First-principles data

PET-OMAD-S (machine-learned potential) predicts that Ag9In5 intermetallic (space group P3m1, trigonal) has a unit cell volume of 272.3 Å³, a number of formula units Z of 1 and a volume per atom of 19.45 Å³. r2SCAN+U gives sodium chromium oxide (NaCrO2) (space group P6_3/mmc, hexagonal) a volume of the conventional unit cell (8 atoms) of 81.84 Å³. r2SCAN gives Y3O4Br (space group Cmcm) a unit cell volume of 553.3 Å³ and a number of formula units Z of 4. r2SCAN+rVV10 gives NiAs-type PtPb a volume of the conventional unit cell (Z = 2) of 87.76 Å³.